DFT results

formula & space group & system & theory & remark & result \\
\hline
Ca3TeO6 & No. 14 & Ca_i, under the most favorable growth conditions for the defect & r2SCAN with HSE06 band edges & further charges may be stable & formation energy E_f of the defect with charge +1 for a Fermi level at the top of the valence band 2.90 eV; formation energy E_f of the defect with charge 0 for a Fermi level at the top of the valence band 6.34 eV \\
Ta3W & Immm & dilute Te solute & DFT-r2SCAN & - & solution energy of Te on the W site 0.69 eV; enthalpy of solution of Te substituting for W at the solubility limit 1.50 eV; volume change per Te atom substituting for W 4.9 Å^3 \\
GaV2Te4 (gallium vanadium telluride) & No. 12 & - & r2SCAN+rVV10 & - & elastic modulus c44 30.7 GPa; elastic modulus c55 21.3 GPa; elastic modulus c66 9.5 GPa; elastic modulus c15 -8.2 GPa; elastic modulus c25 3.9 GPa; elastic modulus c35 -6.2 GPa \\
Rb2SCl4IBr & No. 107 & - & DFT-r2SCAN & - & min. optical phonon freq. at Γ (imag. as negative) 18.32 cm-1 \\
Ag2ZrF6 (silver zirconium fluoride) & No. 15 & - & DFT-r2SCAN & - & theoretical electronic band gap 2.72 eV \\
Ba2GaUO6 (barium gallium uranium oxide) & No. 225 & - & r2SCAN+U & - & average volume per atom 14.4 Å^3/atom \\
Mg4TiN4 (magnesium titanium nitride) & No. 2 & Mg_i, under the most favorable growth conditions for the defect & r2SCAN with HSE06 band edges & further charges may be stable & defect formation energy E^f for a mid-gap Fermi level 2.44 eV \\
In4P & P-3m1 & - & DFT-r2SCAN & - & electronic DOS in a window of about ±0.2 eV centered on the Fermi energy 0.281 states/eV per atom \\
NaHSe & No. 11 & +1.5% shear, axes [001] and [010] & HISS & - & theoretical electronic band gap 4.01 eV \\
Ni2AuSn2 intermetallic & No. 156 & pressure: 6 GPa & BLYP & - & average volume per atom 17.9 Å^3/atom \\
Y2RuPt intermetallic & No. 123 & (100) surface, top layer half a layer of RuPt, then 2 Y & DFT-r2SCAN & - & vertical relaxation of surface ruthenium (negative towards the centre of the slab) -0.53 Å; vertical relaxation of surface platinum (negative towards the centre of the slab) -0.20 Å \\
ferroelectric orthorhombic HfO2 & - & Sc_Hf & PBE0 & the host may rearrange around Sc_Hf(+1) & E(0/+1) - E_VBM 0.89 eV \\
Sr4Ag3Ga intermetallic & No. 25 & - & DFT-r2SCAN & - & optical absorption per unit volume of a small spherical particle in water between 400 and 700 nm 41 μm²/μm³; optical absorption per unit volume of a small spherical particle in water between 700 and 1350 nm 6.8 μm²/μm³ \\
Ga7Al5 intermetallic & No. 12 & - & DFT-r2SCAN & - & interband ε2 at 0.5 eV 334; interband ε2 at 0.75 eV 177; interband ε2 at 1 eV 91; interband ε2 at 1.25 eV 50; interband ε2 at 1.5 eV 29; interband ε2 at 2 eV 12 \\
Np2O4F & No. 166 & - & DFT-HSE06 & - & theoretical band gap in one spin channel 5.15 eV \\
Mg4SnSe6 (magnesium tin selenide) & No. 9 & Va_Mg, lattice site 4a (0.15 0.38 0.48), growth environment most favourable for its incorporation & r2SCAN+rVV10 with HSE06 band edges & further charges may be stable & formation energy E_f of the defect with charge +3 for a Fermi level at the top of the valence band 0.38 eV; formation energy E_f of the defect with charge +2 for a Fermi level at the top of the valence band 0.23 eV; formation energy E_f of the defect with charge +1 for a Fermi level at the top of the valence band 0.87 eV; formation energy E_f of the defect with charge 0 for a Fermi level at the top of the valence band 1.65 eV; formation energy E_f of the defect with charge -1 for a Fermi level at the top of the valence band 2.42 eV; formation energy E_f of the defect with charge -2 for a Fermi level at the top of the valence band 3.85 eV \\